Calculations on TaHf2S2Se4 (space group Cm) with r2SCAN+D3(BJ) yield a unit cell volume of 415.1 Å³ and a number of atoms in the cell of 18.